Computed values

| Compound | Symmetry | System | Functional | Remark | Result |
|---|---|---|---|---|---|
| BaAg2GeTeSe3 | P1 | - | r2SCAN+rVV10 | - | field gradient Vzz (Ba) -2.84 ×10²¹ V/m²; field gradient's asymmetry (Ba) 0.54; quadrupole coupling size (Ba) 16.2 MHz; highest NQR line (Ba) 8.48 MHz; field gradient Vzz (Ge) 1.31 ×10²¹ V/m²; field gradient's asymmetry (Ge) 0.77 |
| ZnO | F-43m | - | r2SCAN with spin–orbit coupling | The undoped crystal's own electrons and holes change the coefficient by 10 μV/K or more up to 10¹⁸ per cm³ at 900 K, and the second set's often at heavier doping and lower temperature too. Those values hang on the gap, and on giving electrons and holes the same relaxation time. r2SCAN usually makes a gap too narrow. HSE06 gives these bands a gap of 2.39 eV | undoped conductivity over relaxation time (600 K) 0.00016 ×10¹⁸ per Ω m s; undoped conductivity over relaxation time (900 K) 0.011 ×10¹⁸ per Ω m s |
| CdIn2Br2Cl2 | C2/m | - | HSE06 | - | calculated layer band gap 3.65 eV |
| MnAu2Ag6 | P-1 | -2% uniaxial strain along [100] | WC | - | density of states within about 0.2 eV of the Fermi level 0.358 states/eV per atom; spin polarisation near the Fermi level -20.05 %; largest spin moment on one atom 4.009 μB |
| K2ReF6 | P-3m1 | - | r²SCAN | - | nearest neighbours (Re–F) 1.96 Å; nearest neighbours (K–F) 2.76 Å |
| Rb4MgO3 | P-1 | - | r2SCAN+rVV10 | - | formation energy -1.56 eV/atom |
| ZnVO(AsO4) | Pnma | - | r²SCAN | - | electrons per atom (filled shells, As 4p) 1.2; band centre from the valence band top (filled shells, As 4p) -7.55 eV; electrons per atom (filled shells, O 2p) 5.1; band centre from the valence band top (filled shells, O 2p) -5.15 eV |
| KTlPbSe2 | C2/m | - | r2SCAN+rVV10 | - | mean Bader charge (K) 0.80 e; mean Bader charge (Tl) 0.42 e; mean Bader charge (Pb) 0.80 e; mean Bader charge (Se) -1.01 e |